Calculated properties

With DFT-r2SCAN, we obtain for the Cu₉Ga₄-based alloy with site fractions of 7/36 Pt on the Cu sublattice and 3/16 Al on the Ga sublattice an excess volume relative to the pure elements of -7.86 %, a formation energy (E_form) of -0.281 eV/atom and an energy above competing phases of 0.029 eV/atom.
Calculations on PdSn4P2 (P2/m) with r2SCAN+rVV10 yield an E above hull of 31 meV/atom, a cohesion energy of 3.81 eV atom⁻¹, a DOS at EF of 0.25 per eV per atom, a bare electronic specific heat coefficient γ of 4.13 mJ/(mol K²), a density of 6.12 g/cm³ and a formation energy E_f calculated with spin–orbit coupling (SOC) of -0.176 eV atom⁻¹.
With r2SCAN+rVV10, we obtain for ZrSe3 (P21/m) a phonon entropy at 50 K of 17.6 J/(mol K), a phonon entropy at 100 K of 52.0 J/(mol K), a phonon entropy at 200 K of 106.8 J/(mol K), a phonon entropy at 298 K of 143.6 J/(mol K), a phonon entropy at 600 K of 211.2 J/(mol K) and a phonon entropy at 1000 K of 261.6 J/(mol K).
Calculations on Ni₃Sb₂Se₂ (C2/m) with DFT-r2SCAN yield an E above hull of 46 meV/atom, a cohesion energy of 3.71 eV atom⁻¹, a DOS at EF of 0.60 per eV per atom, a bare electronic specific heat coefficient γ of 9.87 mJ/(mol K²), a density of 7.66 g/cm³ and a formation energy E_f calculated with spin–orbit coupling (SOC) of -0.260 eV atom⁻¹.
With PBEsol+DMFT, we obtain for NiRhTi₂Sb₂ (R3m) an electronic specific heat coefficient of 14.814 mJ/(mol K²).
With DFT-r2SCAN, we obtain for SmCeN₂ (R-3m) an E above hull of 0.0 meV/atom, a DOS at EF of 0.52 per eV per atom, a bare electronic specific heat coefficient γ of 4.88 mJ/(mol K²), a density of 8.17 g/cm³ and a total magnetic moment without the Sm 4f contribution of 0.00 μB per formula unit.
With DFT-r2SCAN, we obtain for AlZnMg₂ (Cm) an E above hull of 81 meV/atom, a cohesion energy of 2.11 eV atom⁻¹, a DOS at EF of 0.37 per eV per atom, a bare electronic specific heat coefficient γ of 3.44 mJ/(mol K²) and a density of 3.16 g/cm³.
Calculations on Sn₃VLa (P6₃/mmc) with DFT-r2SCAN yield an E above hull of 33 meV/atom, a cohesion energy of 4.14 eV atom⁻¹, a DOS at EF of 0.06 per eV per atom, a bare electronic specific heat coefficient γ of 0.75 mJ/(mol K²), a density of 7.25 g/cm³ and a formation energy E_f calculated with spin–orbit coupling (SOC) of -0.468 eV atom⁻¹.